First-principles data

| Crystal | Symmetry | Theory | Remark | Result |
|---|---|---|---|---|
| Nb2PtAu | I4/mmm | N12 | - | volume of the unit cell (8 atoms) 132.0 Å³ |
| perovskite KMgF3 | Pm-3m | GGA-PBEsol | - | volume of the unit cell (Z = 1) 63.43 Å³ |
| lanthanum yttrium aluminum selenide (LaYAl2Se6) | R32 | GGA-PBEsol | - | volume of the unit cell (hexagonal axes, Z = 3) 684.1 Å³ |
| lithium niobium oxide (LiNb3O8) | P21/c | SevenNet-0+D3(BJ) (machine-learned potential) | - | volume of the unit cell 561.5 Å³; number of formula units Z 4 |
| intermetallic ZrNbBi | I4/mmm | HSE06 | - | volume of the unit cell (12 atoms) 264.9 Å³ |
| VHfCN | R3m | PET-OMAD-S (machine-learned potential) | - | volume of the unit cell (hexagonal axes) 122.2 Å³; number of atoms in the cell 12 |
| intermetallic CoAl3 | P4/mmm | GGA-PBEsol | - | volume of the unit cell (Z = 1) 55.48 Å³ |
| Mo | - | LAK | - | volume of the unit cell (2 atoms) 32.65 Å³ |
| Sn2GeSi | P-4m2 | GGA-PBEsol | - | volume of the unit cell (4 atoms) 110.7 Å³ |
| barium strontium titanium oxide (Ba2SrTi3O9) | Cmmm | PBEsol+U | - | volume of the unit cell (30 atoms) 376.3 Å³ |
| silver copper chloride (AgCuCl2) | R3m | GGA-PBE | - | volume of the unit cell (hexagonal axes) 277.7 Å³; number of atoms in the cell 12 |
| NiTeO3 | R-3 | r2SCAN+U | - | volume of the unit cell (hexagonal axes, Z = 6) 455.7 Å³ |
| intermetallic AuCu5Sn6 | C2/m | SevenNet-l3i5 (machine-learned potential) | - | volume of the unit cell (Z = 2) 481.2 Å³ |
| Al2SSe2 | I41md | r²SCAN | doubtful: two programs disagree under PBEsol | volume of the unit cell (20 atoms) 547.3 Å³; volume per atom 27.37 Å³ |
| zinc mercury tin arsenide (ZnHgSn2As4) | I-4 | MACE-MPA-0 (machine-learned potential) | - | volume of the unit cell (16 atoms) 445.1 Å³ |
| cobalt tungsten chloride (Co2WCl7) | P2/c | r2SCAN+U+rVV10 | - | volume of the unit cell (Z = 2) 518.0 Å³; volume per atom 25.90 Å³ |
| Mg2Hg4Se3Te3 | P3m1 | GGA-PBEsol | - | volume of the unit cell (Z = 1) 372.7 Å³ |
| cobalt ruthenium tungsten telluride (CoRuWTe6) | Pnma | r2SCAN+rVV10 | - | volume of the unit cell (36 atoms) 831.2 Å³ |
| iridium germanide (IrGe) | C2/m | r²SCAN | - | volume of the unit cell (Z = 8) 256.4 Å³; volume per atom 16.03 Å³ |
| Hf3MoCo2Ge3 | Amm2 | r²SCAN | - | volume of the unit cell (Z = 2) 281.4 Å³ |
| intermetallic La4RuCu3 | Pmm2 | SG4 | - | volume of the unit cell (8 atoms) 187.7 Å³ |
| intermetallic Mn3Pd7 | C2/m | r²SCAN | - | volume of the unit cell 297.2 Å³; number of atoms in the cell 20 |
| intermetallic CeLi2In | Fm-3m | optPBE-vdW | - | volume of the unit cell (Z = 4) 346.7 Å³ |
| Ruddlesden-Popper Sr2TiO4 | I4/mmm | rigid-ion Morse (force field) | - | volume of the unit cell (14 atoms) 193.8 Å³; volume per atom 13.84 Å³ |